{"compound": "intermetallic RhPtCuAl₃", "space_group": "Pmmm, No. 47", "method": "DFT (PBEsol)", "unit cell volume [Å³]": 95.54, "number of atoms in the cell": 6}
{"compound": "intermetallic ScTiCo₄", "space_group": "F-43m, No. 216", "method": "SCAN+rVV10", "unit cell volume [Å³]": 293.7, "number of atoms in the cell": 24, "volume per atom [Å³]": 12.24}
{"compound": "Zr2Co3Ni", "space_group": "R-3m", "method": "DFT (PBEsol)", "unit cell volume (hexagonal axes) [Å³]": 237.7, "number of formula units Z": 3}
{"compound": "PbBr3", "space_group": "P21/c", "method": "r2SCAN+rVV10", "unit cell volume [Å³]": 513.3, "number of formula units Z": 4, "volume per atom [Å³]": 32.08}